First-principles data

At the r2SCAN level, NiSnZn (P4/nmm) shows a ratio of absorption cross-section to particle volume for a small sphere suspended in water at wavelengths of 400 to 700 nm of 14 μm²/μm³ and a ratio of absorption cross-section to particle volume for a small sphere suspended in water at wavelengths of 700 to 1350 nm of 7.1 μm²/μm³.
At the r2SCAN level, AuCuInMg (F-43m) shows a ratio of absorption cross-section to particle volume for a small sphere suspended in water at wavelengths of 400 to 700 nm of 9.6 μm²/μm³ and a ratio of absorption cross-section to particle volume for a small sphere suspended in water at wavelengths of 700 to 1350 nm of 4.5 μm²/μm³.
At the r2SCAN+rVV10 level, Rh₂Sb₃Sr₃ (Cmcm) shows a ratio of absorption cross-section to particle volume for a small sphere suspended in water at wavelengths of 400 to 700 nm of 22 μm²/μm³ and a ratio of absorption cross-section to particle volume for a small sphere suspended in water at wavelengths of 700 to 1350 nm of 8.9 μm²/μm³.
According to r2SCAN, PdS₂Se₃Y₆ (C2/m) has a ratio of absorption cross-section to particle volume for a small sphere suspended in water at wavelengths of 400 to 700 nm of 33 μm²/μm³ and a ratio of absorption cross-section to particle volume for a small sphere suspended in water at wavelengths of 700 to 1350 nm of 9.2 μm²/μm³.
At the r2SCAN level, Cu₃MgPt₄ (Pmma) shows a ratio of absorption cross-section to particle volume for a small sphere suspended in water at wavelengths of 400 to 700 nm of 17 μm²/μm³ and a ratio of absorption cross-section to particle volume for a small sphere suspended in water at wavelengths of 700 to 1350 nm of 4.6 μm²/μm³.
At the r2SCAN level, CaMgNi (Pnma) shows a ratio of absorption cross-section to particle volume for a small sphere suspended in water at wavelengths of 400 to 700 nm of 18 μm²/μm³ and a ratio of absorption cross-section to particle volume for a small sphere suspended in water at wavelengths of 700 to 1350 nm of 5.0 μm²/μm³.
According to r2SCAN, EuSe₃Zr (Pnma) has a ratio of absorption cross-section to particle volume for a small sphere suspended in water at wavelengths of 400 to 700 nm of 7.0 μm²/μm³ and a ratio of absorption cross-section to particle volume for a small sphere suspended in water at wavelengths of 700 to 1350 nm of 2.3 μm²/μm³.
At the r2SCAN level, AuLa₂Ni₄Sn₃ (P-4m2) shows a ratio of absorption cross-section to particle volume for a small sphere suspended in water at wavelengths of 400 to 700 nm of 22 μm²/μm³ and a ratio of absorption cross-section to particle volume for a small sphere suspended in water at wavelengths of 700 to 1350 nm of 6.7 μm²/μm³.
According to r2SCAN+rVV10, Bi₄HfSc₃ (Cmmm) has a ratio of absorption cross-section to particle volume for a small sphere suspended in water at wavelengths of 400 to 700 nm of 11 μm²/μm³ and a ratio of absorption cross-section to particle volume for a small sphere suspended in water at wavelengths of 700 to 1350 nm of 5.1 μm²/μm³.
According to r2SCAN, Hf2ZrBi (P4/mmm) has a ratio of absorption cross-section to particle volume for a small sphere suspended in water at wavelengths of 400 to 700 nm of 11 μm²/μm³ and a ratio of absorption cross-section to particle volume for a small sphere suspended in water at wavelengths of 700 to 1350 nm of 4.8 μm²/μm³.
According to r2SCAN, BiCa₄Pt (C2/c) has a ratio of absorption cross-section to particle volume for a small sphere suspended in water at wavelengths of 400 to 700 nm of 24 μm²/μm³ and a ratio of absorption cross-section to particle volume for a small sphere suspended in water at wavelengths of 700 to 1350 nm of 11 μm²/μm³.
At the r2SCAN+rVV10 level, AuBaPdSb₂ (P2₁/m) shows a ratio of absorption cross-section to particle volume for a small sphere suspended in water at wavelengths of 400 to 700 nm of 20 μm²/μm³ and a ratio of absorption cross-section to particle volume for a small sphere suspended in water at wavelengths of 700 to 1350 nm of 9.1 μm²/μm³.
According to r2SCAN, HfPd₂Zn₃ (P4mm) has a ratio of absorption cross-section to particle volume for a small sphere suspended in water at wavelengths of 400 to 700 nm of 23 μm²/μm³ and a ratio of absorption cross-section to particle volume for a small sphere suspended in water at wavelengths of 700 to 1350 nm of 4.6 μm²/μm³.
According to r2SCAN, BCoNSc (P4/nmm) has a ratio of absorption cross-section to particle volume for a small sphere suspended in water at wavelengths of 400 to 700 nm of 17 μm²/μm³ and a ratio of absorption cross-section to particle volume for a small sphere suspended in water at wavelengths of 700 to 1350 nm of 6.1 μm²/μm³.
According to r2SCAN, Sm-type Y (R-3m) has a ratio of absorption cross-section to particle volume for a small sphere suspended in water at wavelengths of 400 to 700 nm of 19 μm²/μm³ and a ratio of absorption cross-section to particle volume for a small sphere suspended in water at wavelengths of 700 to 1350 nm of 5.2 μm²/μm³.
At the r2SCAN level, InLa₃Pt (C2/m) shows a ratio of absorption cross-section to particle volume for a small sphere suspended in water at wavelengths of 400 to 700 nm of 22 μm²/μm³ and a ratio of absorption cross-section to particle volume for a small sphere suspended in water at wavelengths of 700 to 1350 nm of 5.1 μm²/μm³.